Within r2SCAN, Au2PdSn (space group P4/mmm) is found to have an unscreened Drude plasma frequency ħω_p of 6.66 eV, a plasmonic figure of merit −ε′/ε″ at 633 nm of 0.41, a solar absorptance of an opaque sample of 35 %, a VLT (10 nm film) of 36 %, a hyperbolic spectral bandwidth Δ(ħω) of 0.00 eV and an average interband contribution to Im(ε) in the 800–2500 nm range of 26.
Ti3Fe2Cu (space group P4/mmm) was studied in r2SCAN, where its unscreened Drude plasma frequency ħω_p equals 4.74 eV, its lowest bare plasma energy over all polarisations equals 4.41 eV, its first (lowest) plasmon energy equals 15.32 eV, its solar absorptance of an opaque sample equals 44 %, its VLT (10 nm film) equals 25 % and its hyperbolic spectral bandwidth Δ(ħω) equals 0.00 eV.
Within r2SCAN, La3N4Th (space group Cmmm) is found to have an unscreened Drude plasma frequency ħω_p of 3.90 eV, a lowest bare plasma energy over all polarisations of 3.81 eV, a first (lowest) plasmon energy of 1.40 eV, a spectral width of the transmission window above the plasmon of 0.44 eV, a solar absorptance of an opaque sample of 64 % and a VLT (10 nm film) of 72 %.
Within r2SCAN, Ag5Al3 (space group Pmm2) is found to have an unscreened Drude plasma frequency ħω_p of 7.32 eV, a lowest bare plasma energy over all polarisations of 6.61 eV, a first (lowest) plasmon energy of 9.31 eV, a plasmonic figure of merit −ε′/ε″ at 633 nm of 1.4, a solar absorptance of an opaque sample of 21 % and a VLT (10 nm film) of 25 %.
YMg2Au4Al (space group R-3m) was studied in r2SCAN, where its unscreened Drude plasma frequency ħω_p equals 5.73 eV, its lowest bare plasma energy over all polarisations equals 5.61 eV, its first (lowest) plasmon energy equals 11.95 eV, its plasmonic figure of merit −ε′/ε″ at 633 nm equals 0.66, its solar absorptance of an opaque sample equals 28 % and its VLT (10 nm film) equals 24 %.
Within r2SCAN, MnTaTi3 (space group C2/m) is found to have an unscreened Drude plasma frequency ħω_p of 3.26 eV, a lowest bare plasma energy over all polarisations of 2.59 eV, a first (lowest) plasmon energy of 18.49 eV, a solar absorptance of an opaque sample of 40 %, a VLT (10 nm film) of 15 % and a hyperbolic spectral bandwidth Δ(ħω) of 0.00 eV.
Within r2SCAN, Cu5GaPd6 (space group Cmmm) is found to have an unscreened Drude plasma frequency ħω_p of 5.46 eV, a lowest bare plasma energy over all polarisations of 5.38 eV, a plasmonic figure of merit −ε′/ε″ at 633 nm of 0.50, a solar absorptance of an opaque sample of 36 %, a VLT (10 nm film) of 26 % and a hyperbolic spectral bandwidth Δ(ħω) of 0.00 eV.
Within r2SCAN, GeRu5Si4 (space group P4/mmm) is found to have an unscreened Drude plasma frequency ħω_p of 5.61 eV, a lowest bare plasma energy over all polarisations of 5.16 eV, a first (lowest) plasmon energy of 23.72 eV, a solar absorptance of an opaque sample of 47 %, a VLT (10 nm film) of 33 % and a hyperbolic spectral bandwidth Δ(ħω) of 0.00 eV.
Sr3Pd2Cu2Ge4 (space group Immm) was studied in r2SCAN, where its unscreened Drude plasma frequency ħω_p equals 3.69 eV, its lowest bare plasma energy over all polarisations equals 2.02 eV, its first (lowest) plasmon energy equals 12.90 eV, its plasmonic figure of merit −ε′/ε″ at 633 nm equals 0.58 and its solar absorptance of an opaque sample equals 46 %.
Sr2CuAuAl4 (space group Amm2) was studied in r2SCAN, where its unscreened Drude plasma frequency ħω_p equals 4.38 eV, its lowest bare plasma energy over all polarisations equals 3.80 eV, its first (lowest) plasmon energy equals 11.64 eV, its solar absorptance of an opaque sample equals 43 %, its VLT (10 nm film) equals 29 % and its hyperbolic spectral bandwidth Δ(ħω) equals 0.00 eV.
Within r2SCAN, AgPd3Sr4 (space group Pmm2) is found to have an unscreened Drude plasma frequency ħω_p of 3.48 eV, a lowest bare plasma energy over all polarisations of 3.13 eV, a first (lowest) plasmon energy of 6.29 eV, a plasmonic figure of merit −ε′/ε″ at 633 nm of 0.16, a solar absorptance of an opaque sample of 49 % and a VLT (10 nm film) of 39 %.
PtTi2W (space group P4/mmm) was studied in r2SCAN, where its unscreened Drude plasma frequency ħω_p equals 4.93 eV, its lowest bare plasma energy over all polarisations equals 3.52 eV, its first (lowest) plasmon energy equals 13.46 eV, its plasmonic figure of merit −ε′/ε″ at 633 nm equals 0.28, its solar absorptance of an opaque sample equals 37 % and its VLT (10 nm film) equals 18 %.